DFT results

compound  symmetry  system  method  remark  result
triclinic Ba20As11  P-1, triclinic  -  r2SCAN+rVV10  -  minimum Ba–As interatomic distance 3.22 Å
orthorhombic Al3PAs2  Imm2, orthorhombic  -  GFN1-xTB (tight binding)  -  wavenumber of the lowest-lying optical phonon at the Brillouin zone centre (negative if imaginary) 67.69 cm^-1
tetragonal Al5Y  P4/mmm, tetragonal  -  r²SCAN  -  volumetric mass density 3.280 g/cm3; mean NN distance 2.784 Å; cell length a 3.498 Å; lattice parameter c 9.262 Å; mean distance between the Al site and its first-shell neighbors 2.963 Å
HfSnZnN  Cmcm  -  r2SCAN+rVV10  -  E_form -0.3 eV per atom
tetragonal KMgTlF4  I4mm, tetragonal  -  PBEsol  -  orientationally averaged effective hole mass (harmonic average) 1.079 m_0; polycrystalline shear modulus in the Voigt-Reuss-Hill approximation 19.05 GPa; Young's modulus (Voigt–Reuss–Hill average) 50.52 GPa; C11 92.34 GPa; C12 31.82 GPa
monoclinic Mo2VS3Se3  Cm, monoclinic  two-dimensional structure, 1-layer slab  SCAN+rVV10  doubtful  electron work function 5.6 eV
tetragonal Rb3PdH5  P4/mbm, tetragonal  Cd-for-Rb substitution (Cd_Rb), Wyckoff site 4h, x = 0.18, y = 0.68, z = 0.5, in equilibrium with the competing phases the compound would decompose into  r2SCAN with HSE06 band edges  -  defect formation energy of the +1 charge state for E_F at the valence band edge -0.26 eV; defect formation energy of the 0 charge state for E_F at the valence band edge 2.53 eV; defect formation energy of the -1 charge state for E_F at the valence band edge 4.70 eV
hexagonal RuIr  P-6m2, hexagonal  -  r²SCAN  -  bare Drude plasma energy 8.22 eV; lowest principal unscreened plasma frequency 8.09 eV; opaque-surface solar absorptance α_sol 27 %; daylight transmittance of a 10 nm film 7 %; hyperbolic window width 0.00 eV; absorptive part ε_2 of the interband dielectric function averaged from 800 to 2500 nm 53
Cs3SrNi2F9  P-3m1  -  HSE06  -  calculated E_g 6.4 eV
cubic CuCo4GaS8  F-43m, cubic  evaluated at temperature T = 300 K  r²SCAN  -  50% quantile of the κ_L-weighted phonon frequency distribution 67 cm^-1; 90% quantile of the κ_L-weighted phonon frequency distribution 159 cm^-1
monoclinic Ba3Au2Sn2  C2/m, monoclinic  -  r²SCAN  -  bare Drude plasma energy 2.52 eV; lowest principal unscreened plasma frequency 1.29 eV; energy of the lowest-lying plasmon 9.91 eV; opaque-surface solar absorptance α_sol 56 %; daylight transmittance of a 10 nm film 36 %; hyperbolic window width 0.10 eV
cubic LiAg3HfS4  P-43m, cubic  -  r²SCAN  -  formation energy relative to the convex hull 98 meV per atom; cohesion energy 4.00 eV per atom; volumetric mass density 4.88 g/cm3; ΔE_f with SOC -0.843 eV per atom
KEuBeF6  P21/m  -  r²SCAN  -  average volume per atom 14 A^3/atom
TcPt3  I4/mmm  -  r²SCAN  -  real part of the dielectric function at 633 nm -26; ε_2 at 633 nm 39
Ir(001)/Al2O3(0001) (corundum type)  -  -  r2SCAN+rVV10  this method failed a lab check: a work of adhesion's change between two substrates  W_sep 1.46 J/m2; effective work of adhesion min(W_sep, 2γ_metal) 1.46 J/m2; Young's contact angle 126 °
SrMgZnF6  P-31c  electrons  r2SCAN with spin–orbit coupling  -  thermopower S with 1e+18 carriers/cm³ at 900 K -561 μV/K; thermopower S with 1e+19 carriers/cm³ at 900 K -364 μV/K; thermopower S with 1e+20 carriers/cm³ at 900 K -180 μV/K
Ti5Nb5Sb6  Amm2  -  r²SCAN  -  ρλ along the worst axis 34.5 ×10⁻¹⁶ Ω m²
tetragonal TmFe2B2  I4/mmm, tetragonal  -  r²SCAN  -  average volume per atom 11 A^3/atom
Ba5Pt2Ag  I4/mcm  -  r²SCAN  -  silver electric field gradient (V_zz) -5.12 ×10²¹ V/m²; η_Q(Ag) 0.00
trigonal LaMn2Sb2  P-3m1, trigonal  -  PBEsol  doubtful  average volume per atom 25 A^3/atom
orthorhombic Y3Sc2GaN6  Cmmm, orthorhombic  -  TPSS  -  calculated direct band gap 0.528 eV
FeRhNi4  Amm2  +2% biaxial strain in the (001) plane, other dimensions held  PBEsol  -  magnetic moment per atom 1.0 μB/atom
tetragonal Y4ScSe5  I4/mmm, tetragonal  -  r²SCAN  -  scandium electric field gradient (V_zz) -1.36 ×10²¹ V/m²; η_Q(Sc) 0.00; magnitude of C_Q(Sc) 7.23 MHz; maximum scandium nuclear quadrupole resonance (NQR) frequency 1.55 MHz
triclinic C4H6N2O4  P-1, triclinic  -  r2SCAN+rVV10  -  electron DOS effective mass 7.0 m_0; 300 K effective density of conduction-band states N_C 4.7e+20 per cm³; energy difference between the first and second conduction bands 0.05 eV; valence-band hole effective mass 4.9 m_0; effective hole mass for density of states calculations 9.3 m_0; effective density of states in the valence band at room temperature 7.1e+20 per cm³